DFT results

compound & symmetry & case & functional & largest shift of a host atom [Å] \\
\hline
SrPd$_{12}$ & #71 & neutral N interstitial defect, supercell size: 26 atoms & DFT-r2SCAN & 0.082 \\
Sn$_4$Ge$_2$S$_3$Te$_3$ & #6 & neutral H interstitial defect, supercell size: 24 atoms & DFT-r2SCAN & 0.574 \\
Ca$_8$As$_5$Se & #82 & neutral native As interstitial, supercell size: 28 atoms & DFT-r2SCAN & 0.568 \\
AcMoGeO$_6$ & #149 & neutral H interstitial defect, supercell size: 27 atoms & DFT-PBEsol & 0.416 \\
Ca$_3$Sb$_2$S$_4$Te$_2$ & #12 & neutral H interstitial defect, supercell size: 33 atoms & r2SCAN+D3(BJ) & 0.608 \\